Formula	Symmetry	Case	Method	Result	measured
tetragonal CuRu$_{3}$	P4/mmm, no. 123	-	SevenNet-l3i5 (machine-learned potential)	shear modulus (Hill average) 89.15 GPa; Young's modulus (Hill average) 242.7 GPa; elastic constant C11 459.2 GPa; elastic constant C12 217.1 GPa; elastic constant C13 251.2 GPa; elastic constant C33 308.3 GPa	-
trigonal molybdenum(VI) oxide	P31m, no. 157	-	r²SCAN, harmonic	lowest optical phonon at Γ (negative if imaginary) by r2SCAN 121 cm⁻¹; highest phonon at Γ without the LO shift by r2SCAN 962 cm⁻¹; lowest phonon among the waves that double the cell (negative if imaginary) by r2SCAN -37 cm⁻¹; most imaginary phonon (negative, or 0 if there is none) by r2SCAN -37 cm⁻¹; top of the phonon spectrum by r2SCAN 1020 cm⁻¹	MoO3 (Pnma): highest zone-centre phonon 996 cm⁻¹ (298 K, b_u Mo-O1 stretch, infrared spectroscopy)
InSiHS	Pmn21	-	r²SCAN+rVV10	density-of-states mass of the electrons 0.40 mₑ; electron mass in the lightest direction 0.27 mₑ; electron mass in the heaviest direction 1.00 mₑ; electrons' distance to the next band at their edge 0.24 eV; density-of-states mass of the holes 0.97 mₑ; hole mass in the lightest direction 0.16 mₑ	-
FeF4	P-1	-	DFT-PBE	volume 14.3 Å³ per atom	-
Mo6GaAs	Pm-3	-	PET-OMAD-S (machine-learned potential)	bulk modulus 236 GPa	-
orthorhombic FrGaSi$_{2}$O$_{6}$	C222$_{1}$, no. 20	-	DFT-r2SCAN	computed least direct gap 4.93 eV	-
rock salt zirconium carbide	Fm$\bar{3}$m, no. 225	-	DFT-r2SCAN	density of states within about 0.2 eV of the Fermi level 0.134 states/eV per atom; Drude plasma energy (mean over directions) 3.212 eV; resistivity times mean free path, ρλ (mean over directions) 32.48 10⁻¹⁶ Ω m²	-
cubic NiCu$_{2}$Al	F$\bar{4}$3m, no. 216	-	DFT-PBEsol	lattice constant a 5.695 Å; density 7.650 g/cm³; mean distance to the nearest neighbour 2.466 Å	-
Fe2F7	Imma	-	r²SCAN+U	largest atomic moment 4.10 μB; magnetisation 0.09 T; lead of parallel spins over the best other order -52 meV per magnetic atom	-
orthorhombic Ce$_{2}$Pt$_{3}$Ge$_{5}$	Ibam, no. 72	-	DFT-r2SCAN	volume 19.3 Å³ per atom	-
orthorhombic Ca$_{3}$MgSi$_{2}$	Pmc2$_{1}$, no. 26	-	r²SCAN+rVV10, averaged at 300 K	mean hole mass 0.38 mₑ	-
cubic barium fluoride	Fm$\bar{3}$m, no. 225	-1.5% uniaxial deformation along [110]	DFT-PBEsol	lowest optical phonon at the zone centre (negative if imaginary) 180.6 cm⁻¹; mean lattice thermal conductivity at 300 K 6.776 W/(m K); mean lattice thermal conductivity at 300 K with a single isotope of each element 6.793 W/(m K)	unstrained BaF2 (Fm-3m): thermal conductivity 11.3 W/(m K) (single crystal, 303 K)